First-principles data

OFR2 gives PbVS3 (space group Cmc2_1) a highest spin magnetic moment among all atomic sites of 0.958 μB.
HSE06 gives YFeO3 (yttrium orthoferrite) (space group R-3c) a magnetization M of 1.00 μ_B/atom.
r2SCAN+rVV10 predicts that Ti6RuGa2 (space group P-62m) has a mean density of states in a window of roughly ±0.2 eV centred on EF of 1.105 states/eV per atom.
r2SCAN predicts that CuMg30ZnO32 (space group P4/mmm) has a saturation magnetic polarisation Js of 0.020 T.
r2SCAN gives Ca2LaAg9 (space group R-3m) a mean atomic volume of 21.5 Å³ per atom.
r2SCAN+rVV10 predicts that Na3Ba3SbAs2 (space group P-62m) has an arsenic 4s occupation number per atom of 1.8, a barycentre of the filled part of the As 4s band referenced to the valence band edge Ev of -8.94 eV, an arsenic 4p occupation number per atom of 4.9 and a barycentre of the filled part of the As 4p band referenced to the valence band edge Ev of -0.93 eV.
PET-OMat-S (machine-learned potential) gives Ca4Se3 (space group R-3m) a G_VRH of 21.16 GPa, a Young's modulus (Voigt–Reuss–Hill average) of 52.57 GPa, a Poisson's ratio from the Hill-averaged bulk and shear moduli of 0.242, a longitudinal wave velocity of the polycrystalline aggregate of 4.406 km/s, a S-wave velocity of the polycrystalline material of 2.570 km/s and a ΘD (elastic) of 275.0 K.
r2SCAN gives Nb13W3 (space group Amm2) an imaginary dielectric function ε2 (interband only) at 3 eV of 20 and an imaginary dielectric function ε2 (interband only) at 5 eV of 25.
r2SCAN gives YCu12 (space group I4/mmm) a Drude plasma energy ħΩ_p of 5.07 eV, an rms Fermi velocity ⟨v_F²⟩^(1/2) of 5.96 ×10⁵ m/s, a ρ0λ product of 12.5 ×10⁻¹⁶ Ω m², a smallest principal plasma frequency of 4.15 eV, an ωp,max of 5.47 eV and a resistivity × MFP along the best axis of 11.2 ×10⁻¹⁶ Ω m².
r2SCAN+rVV10 shifted to the HSE06 gap predicts that Ce2TeS2 (space group P-3m1) has a computed offset of the absorption onset above the band gap of 0.46 eV, a photon energy at which the direct absorption coefficient reaches 10 μm⁻¹ of 2.72 eV, a direct absorption coefficient at 589 nm of 0.00 per μm and a limiting efficiency of a 0.5-micrometre-thick solar cell based on the direct absorption spectrum of 6.9 %.
r2SCAN gives Li4RhNbO6 (space group C2) an electron effective mass for density of states calculations of 13 m₀, a Nc at 300 K of 1.2e+21 cm⁻³, an energy difference between the first and second conduction bands of 0.03 eV, an effective mass of holes of 4.4 m₀, a hole density-of-states effective mass of 4.8 m₀ and an effective DOS Nv (T = 300 K) of 2.7e+20 cm⁻³.
Measurements on unstrained BiO2 (monoclinic, C2/c) find an optical gap of 2.0 eV (powder, UV-Vis diffuse reflectance). HSE06 gives BiO2 (space group C2/c) (+3% biaxial strain in the (001) plane, other dimensions held) a computed minimum vertical band gap of 2.079 eV.
r2SCAN gives NaLa2OsO6 (0 0 1) (space group P2_1/c) (top layer half a layer of La, then O, from the bulk band edges) a conduction band minimum below the vacuum level of 1.39 eV.
r2SCAN+rVV10 with HSE06 band edges gives F_Se in ordered ZnTe0.75Se0.25 (space group P-43m) (at the chemical potential limit most favorable to the defect) a formation energy with the Fermi level at midgap of 1.60 eV.
r2SCAN+U gives a (0 1 1) slab of Ti2O3 (titanium(III) oxide) (space group Immm) (top layer O, then Ti, O and Ti) a sphere-integrated magnetic moment of the topmost titanium atoms of 0.64 μB.
r2SCAN gives juangodoyite Na2Cu(CO3)2 (space group P21/c) a computed minimum direct band gap of 2.01 eV.